DFT results

1. hexagonal Sm2O3 in P-3m1, at 300 K: r2SCAN Λ_median of heat-carrying phonons 16 nm, median heat-carrier speed 3.1 km/s, median phonon scattering time for heat-carrying modes 5.5 ps
2. AgBO2 in I-42d, at 600 K: r2SCAN Λ_median of heat-carrying phonons 2.5 nm, median heat-carrier speed 3.3 km/s, median phonon scattering time for heat-carrying modes 1.8 ps
3. ordered Ba0.5Sr0.5Te in P4/mmm, at 600 K: r2SCAN+rVV10 Λ_median of heat-carrying phonons 14 nm, median heat-carrier speed 1.7 km/s, median phonon scattering time for heat-carrying modes 6.9 ps
4. BaTi2F10 in C2/c, at 300 K: r2SCAN Λ_median of heat-carrying phonons 5.2 nm, median heat-carrier speed 2.1 km/s, median phonon scattering time for heat-carrying modes 2.1 ps
5. MgCdTeSe in R3m, at 300 K: r2SCAN+rVV10 Λ_median of heat-carrying phonons 50 nm, median heat-carrier speed 1.8 km/s, median phonon scattering time for heat-carrying modes 28 ps
6. GaIn2As3 in I-4m2, at 300 K: r2SCAN+rVV10 Λ_median of heat-carrying phonons 230 nm, median heat-carrier speed 2.2 km/s, median phonon scattering time for heat-carrying modes 93 ps
7. TiCrIn2F8 in P-1, at 300 K: r2SCAN+U+rVV10 Λ_median of heat-carrying phonons 1.7 nm, median heat-carrier speed 2.2 km/s, median phonon scattering time for heat-carrying modes 0.64 ps
8. AlIrTiMg in F-43m, at 600 K: r2SCAN Λ_median of heat-carrying phonons 18 nm, median heat-carrier speed 2.9 km/s, median phonon scattering time for heat-carrying modes 6.8 ps
9. ZnMg2LaP3 in P63/mmc, at 300 K: r2SCAN Λ_median of heat-carrying phonons 44 nm, median heat-carrier speed 2.9 km/s, median phonon scattering time for heat-carrying modes 15 ps
10. YCrO3 in Pnma, at 300 K: r2SCAN+U Λ_median of heat-carrying phonons 61 nm, median heat-carrier speed 3.8 km/s, median phonon scattering time for heat-carrying modes 14 ps
11. Fe2CaSi4O12 in C2, at 600 K: r2SCAN+U Λ_median of heat-carrying phonons 14 nm, median heat-carrier speed 3.8 km/s, median phonon scattering time for heat-carrying modes 3.0 ps
12. YAgTeSe in P21, at 300 K: r2SCAN+rVV10 Λ_median of heat-carrying phonons 24 nm, median heat-carrier speed 1.7 km/s, median phonon scattering time for heat-carrying modes 14 ps
13. UFeBa2O6 in Fm-3m, at 300 K: r2SCAN+U Λ_median of heat-carrying phonons 8.0 nm, median heat-carrier speed 2.9 km/s, median phonon scattering time for heat-carrying modes 5.0 ps
14. GaZnAsS in R3m, at 300 K: r2SCAN Λ_median of heat-carrying phonons 200 nm, median heat-carrier speed 2.8 km/s, median phonon scattering time for heat-carrying modes 69 ps
15. Chevrel phase Mo6CeS8, at 300 K: r2SCAN Λ_median of heat-carrying phonons 40 nm, median heat-carrier speed 2.7 km/s, median phonon scattering time for heat-carrying modes 16 ps
16. Sr2Mn2O4Se in Pnma, at 600 K: r2SCAN Λ_median of heat-carrying phonons 13 nm, median heat-carrier speed 2.3 km/s, median phonon scattering time for heat-carrying modes 5.1 ps
17. Gd3WO9B in P63, at 300 K: r2SCAN Λ_median of heat-carrying phonons 27 nm, median heat-carrier speed 2.5 km/s, median phonon scattering time for heat-carrying modes 8.7 ps
18. MoZnCa2O6 in P21/c, at 600 K: r2SCAN Λ_median of heat-carrying phonons 6.5 nm, median heat-carrier speed 3.2 km/s, median phonon scattering time for heat-carrying modes 1.7 ps
19. UOBr3 in P42/mnm, at 300 K: r2SCAN+rVV10 Λ_median of heat-carrying phonons 10 nm, median heat-carrier speed 4.3 km/s, median phonon scattering time for heat-carrying modes 1.9 ps
20. FeSnB2O6 in P-1, at 300 K: r2SCAN+U Λ_median of heat-carrying phonons 48 nm, median heat-carrier speed 3.7 km/s, median phonon scattering time for heat-carrying modes 12 ps
21. Au2O3 in Fdd2, at 600 K: r2SCAN Λ_median of heat-carrying phonons 57 nm, median heat-carrier speed 2.1 km/s, median phonon scattering time for heat-carrying modes 25 ps
22. Er2O2S in P-3m1, at 300 K: r2SCAN Λ_median of heat-carrying phonons 59 nm, median heat-carrier speed 2.6 km/s, median phonon scattering time for heat-carrying modes 23 ps
23. Cr4SrSe8 in R-3m, at 300 K: r2SCAN+rVV10 Λ_median of heat-carrying phonons 28 nm, median heat-carrier speed 2.0 km/s, median phonon scattering time for heat-carrying modes 13 ps
24. Ca3BCNCl2 in Pnma, at 600 K: r2SCAN Λ_median of heat-carrying phonons 4.9 nm, median heat-carrier speed 2.7 km/s, median phonon scattering time for heat-carrying modes 1.8 ps